TiMn2Tl2Te6 (C2/m, #12) by r2SCAN+rVV10 -> unit-cell volume 660.7 Å³, number of formula units Z 2
ZnCd3S3Te (Pm, #6) by HSE -> volume of the unit cell 210.1 Å³, number of formula units Z 1, volume per atom 26.26 Å³
Bi2FeNb3O12 (Pc) by r2SCAN+U -> unit cell volume 456.1 Å³, number of formula units Z 2
OsNaSiO5 (C2/c, #15) by r²SCAN -> conventional cell volume (32 atoms) 369.0 Å³
LaSb3O9 (Cmcm) by r²SCAN -> cell volume 689.0 Å³, number of atoms in the cell 52
Ca3Au (Pnma) by r2SCAN+rVV10 -> unit cell volume (Z = 4) 518.6 Å³
AuCu15Si8Se16S8 (P1, #1) by r2SCANh -> unit-cell volume (Z = 1) 945.6 Å³
monoclinic WZnSr2O6 by PET-OMat-S (machine-learned potential) -> unit cell volume 261.6 Å³, number of formula units Z 2
Al3Ni4Zr2 (Cmce, #64) by r²SCAN -> unit-cell volume 517.0 Å³, number of atoms in the cell 36, volume per atom 14.36 Å³
InAlSc2Y4N8 (Pm, #6) by MACE-MPA-0 (machine-learned potential) -> unit cell volume 206.9 Å³, number of formula units Z 1
Mg3Cu4Al (P4/mmm) by PET-OMat-S (machine-learned potential) -> unit-cell volume 119.1 Å³, number of formula units Z 1
Li2Ti3NbO8 (R-3m) by GGA-PBE -> conventional cell volume (hexagonal axes, 42 atoms) 465.2 Å³
Bi2Sc2Cs2S (I4/mmm, #139) by r2SCAN+rVV10 -> cell volume (Z = 2) 483.0 Å³, volume per atom 34.50 Å³
RbScTi2O6 (Cmcm) by r²SCAN -> unit cell volume (40 atoms) 578.8 Å³
Ba2CoZnSe6 (Fm-3m) by GGA-PBEsol -> conventional cell volume (Z = 4) 946.7 Å³, volume per atom 23.67 Å³
ZnNiY2 (P4/mmm, #123) by GGA-PBEsol -> unit-cell volume (Z = 1) 80.49 Å³
PbC5 (P3m1, #156) by optB88-vdW -> unit cell volume 58.92 Å³, number of formula units Z 1
Pb2PdI6 (P21/c) by r2SCAN+rVV10 -> unit cell volume (Z = 2) 650.2 Å³
HgCd5Se5Te (P3m1, #156) by PET-OMat-S (machine-learned potential) -> volume of the conventional unit cell 373.2 Å³, number of formula units Z 1, volume per atom 31.10 Å³
Ga2CuAgO4 (P-6m2, #187) by HSE -> conventional cell volume (Z = 1) 92.07 Å³, volume per atom 11.51 Å³
CuBaF4 (Cmc2_1, #36) by SevenNet-0 (machine-learned potential) -> volume of the unit cell (Z = 4) 363.3 Å³
SnCo2Cu (P4/mmm, #123) by r²SCAN (remark: doubtful: it relaxed to a cell whose proportions differ from the given one's by over 8%) -> conventional cell volume 54.03 Å³, number of atoms in the cell 4
Be7PbS5Se3 (P3m1, #156) by HSE -> cell volume V (16 atoms) 273.5 Å³
ZnAuAgSiS4 (I-4, #82) by r²SCAN -> unit-cell volume 328.7 Å³, number of formula units Z 2